Simulation summary

When Mg2WMoO6 (P21/c) is calculated with r2SCAN+U, the electron effective mass is 1.60 electron masses.